formula  symmetry  functional  average distance d_avg from Te to the 4 nearest atoms [Å]
La4TeSe3Cl4  Fmm2, no. 42  r²SCAN+D3(BJ)  3.151